Calculated properties

Task: estimate the r²SCAN+rVV10 result for RbPbPrBr₆ (space group No. 163).
Answer: energy separation between the two highest valence bands 0.00 eV

Q: What does r²SCAN give for Cu₃GaTe₄ (space group No. 31)?
A: The total magnetic moment per atom is 0.0 μB per atom.

Q: What does r²SCAN with HSE06 band edges give for F_O in beta-AgVO₃ (space group No. 8) (2a site (0.29, 0, 0.62), in equilibrium with the host's decomposition products) (remark: further charges may be stable)?
A: The E_f(q = +1, EF = E_VBM) is -1.16 eV and the E_f(q = 0, EF = E_VBM) is 0.44 eV.

Q: What does r²SCAN give for LaAuSe₂ (space group No. 58)?
A: The min. optical phonon freq. at Γ (imag. as negative) is 20.36 cm^-1.

Q: What does r²SCAN give for the (011) face of Sr₃Al₂O₆ (space group No. 14)?
A: The surface formation energy is 1.1 J/m^2.

Q: What does r²SCAN and r²SCAN+rVV10 give for Ga₂TeSe₂ (space group No. 9) (remark: signs depend on the cell's orientation)?
A: The purely electronic Pockels coefficient r33 is 3.33 pm/V, the purely electronic Pockels coefficient r13 is -1.42 pm/V, the purely electronic Pockels coefficient r11 is 1.39 pm/V, the purely electronic Pockels coefficient r51 is -1.33 pm/V, the purely electronic Pockels coefficient r42 is -1.25 pm/V and the purely electronic Pockels coefficient r23 is -1.33 pm/V.

Q: What does PET-OMat-S (machine-learned potential) give for Rb₂K₂CdP₂ (space group No. 166)?
A: The enthalpy of formation is -0.3 eV per atom.

Task: estimate the HSE06 + spin-orbit coupling result for Bi₂Te₂Se (space group No. 11).
Answer: undoped electrical conductivity over relaxation time along the best-conducting direction at room temperature 0.29 ×10¹⁸ per Ω m s, undoped electrical conductivity over relaxation time along the best-conducting direction at 600 K 3.9 ×10¹⁸ per Ω m s, undoped electrical conductivity over relaxation time along the best-conducting direction at 900 K 13 ×10¹⁸ per Ω m s, undoped σ/τ along the second-best conducting axis at room temperature 0.13 ×10¹⁸ per Ω m s, undoped σ/τ along the second-best conducting axis at 600 K 1.4 ×10¹⁸ per Ω m s and undoped σ/τ along the second-best conducting axis at 900 K 3.5 ×10¹⁸ per Ω m s

Task: estimate the r²SCAN+rVV10 result for Rb₄ScNp₃S₈ (space group No. 166).
Answer: conduction-band density-of-states effective mass 0.37 m_e, effective density of states in the conduction band at room temperature 5.7e+18 cm⁻³, energy separation to the next conduction band of the same spin 0.05 eV, energy distance to the bottom of the conduction band of opposite spin 0.33 eV, mh 1.3 m_e and effective hole mass for density of states calculations 1.7 m_e

Q: What does r²SCAN+rVV10, for the best-conducting or the mean polarisation give for ScTiSn (space group No. 129) (remark: above a zero of ε1 at 0.60 eV that is too damped to count)?
A: The lowest plasmon energy for the most conductive or the average polarisation is 15.00 eV.

Task: estimate the r²SCAN+rVV10 and r²SCAN result for HgZn₃Se₄ (space group No. 31).
Answer: maximum thickness-shear electromechanical coupling coefficient k² 0.7 %, maximum e31,f 0.22 C/m2 and (e31,f²/ε)_max 0.45 GPa

Task: estimate the r²SCAN result for TlTi₅Se₈ (space group No. 12).
Answer: maximum ρλ over the transport axes 230 ×10⁻¹⁶ Ω m² and spin polarisation of the current -24 %

Task: estimate the vdW-DF-C09 result for AgGaGeSe4 (space group I-4).
Answer: θD from the mean sound velocity 218.4 K

Task: estimate the r²SCAN result for Sr4Zn3Al (space group Pmm2).
Answer: average volume of strontium atoms by Bader partitioning 24.8 Å³, average volume of zinc atoms by Bader partitioning 39.2 Å³ and average volume of aluminum atoms by Bader partitioning 38.0 Å³

Task: estimate the r²SCAN result for BaSn₂O₃ (space group No. 15) (remark: has imaginary modes; without LO-TO splitting).
Answer: highest phonon wavenumber at q = 0 (without LO–TO splitting) 636 cm^-1

Q: What does band alignment in G0W0 (on r²SCAN's bands) give for the (0001) surface of BiGaO3 (space group R-3)?
A: The surface G₀W₀ ionization energy (IE) of the lowest-energy facet is 5.58 eV and the surface G0W0 electron affinity is 1.13 eV.

Task: estimate the r²SCAN + spin-orbit coupling result for n-type carriers in Mg₄ZnO₅ (space group No. 12).
Answer: 300 K Seebeck coefficient when doped to 1e+18 carriers per cubic centimeter -360 uV/K, 300 K Seebeck coefficient when doped to 1e+19 carriers per cubic centimeter -174 uV/K and 300 K Seebeck coefficient when doped to 1e+20 carriers per cubic centimeter -50 uV/K

Task: estimate the GGA-PBEsol result for neutral v_W (next to 7 Ta and 1 W) in Ta₁₃W₃ (space group No. 38) (32-site supercell).
Answer: DOS near EF (about ±0.4 eV) 1.118 states/eV per atom

Task: estimate the r²SCAN result for Ba₂SrZr₂PbO₉ (space group No. 164).
Answer: enthalpy of formation -3.1 eV per atom

Task: estimate the r²SCAN+U result for CsLiNpCl6 (space group P-31c).
Answer: average volume of cesium atoms by Bader partitioning 39.4 Å³, average volume of lithium atoms by Bader partitioning 3.8 Å³, average volume of neptunium atoms by Bader partitioning 18.4 Å³ and average volume of chlorine atoms by Bader partitioning 34.8 Å³

Task: estimate the r²SCAN+U shifted to the HSE06 gap result for In₃CrF₆ (space group No. 128).
Answer: calculated onset energy in excess of the band gap Eg 0.91 eV, direct absorption edge (α = 10 μm⁻¹) 3.69 eV, coefficient of direct absorption for 589 nm light 0.00 per μm and theoretical maximum power conversion efficiency of a 0.5 μm thick solar cell from direct absorption 1.2 %

Task: estimate the r²SCAN result for ZrPdAl (space group P-62m).
Answer: 400–700 nm absorption cross section per volume of a sphere in water in the small-particle limit 14 μm²/μm³ and 700–1350 nm absorption cross section per volume of a sphere in water in the small-particle limit 3.7 μm²/μm³

Task: estimate the r²SCAN result for ScAlB4 (space group Cmmm).
Answer: optical reflectivity R at 450 nm 44 %, optical reflectivity R at 550 nm 45 %, optical reflectivity R at 633 nm 50 % and optical reflectivity R at 650 nm 51 %

Q: What does r²SCAN give for Rb₃KZn₂Pb₂ (space group No. 6)?
A: The ΔE_hull is 9 meV per atom, the cohesive energy (E_coh) is 1.66 eV per atom, the crystal density is 4.41 g/cm3 and the E_form (SOC) is -0.216 eV per atom.